zinc-blende BP [F-43m] by HSE06 → net magnetic moment μ 0.00 μ_B/atom
barium calcium selenide (Ba$_2$CaSe$_3$) [P$\bar{3}$m1], absolute temperature 300 K by r2SCAN+rVV10 → upper cut-off frequency enclosing 50% of the integrated spectral thermal conductivity κ(ω) 54 cm-1, upper cut-off frequency enclosing 90% of the integrated spectral thermal conductivity κ(ω) 106 cm-1
CuInSi2O6 [R32] by r2SCAN → electronic DOS in a window of about ±0.4 eV centered on the Fermi energy 0.526 states/eV per atom, highest phonon frequency at q = 0 for the cell used in the calculation 839.2 cm-1
Ni2CuIn [I4/mmm] by r2SCAN → spectral extent of optical hyperbolicity 0.00 eV, average interband contribution to Im(ε) in the 800–2500 nm range 24
magnesium cobalt boride (MgCo$_3$B$_2$) [P6/mmm] by r2SCAN → theoretical band-gap energy 0.00 eV
Ba$_6$I$_3$P$_2$Rh [C2/m] by r2SCAN+rVV10 → effective hole mass 6° away from the [10$\bar{1}$] direction 3.6 m_0, hole mass along the b-axis 9.2 m_0, m$_h$* along [101] 13 m_0
magnesium molybdenum oxide (Mg$_2$MoO$_4$) [P4$_1$22], absolute temperature 600 K by r2SCAN+U → frequency below which phonons contribute 50% of κ$_L$ in 100 nm grains 89 cm-1, frequency below which phonons contribute 90% of κ$_L$ in 100 nm grains 215 cm-1
VMnGa [I4mm], on the lattice of VMnAl by r2SCAN → lowest optical-branch frequency at the BZ center (negative for an imaginary mode) 191.3 cm-1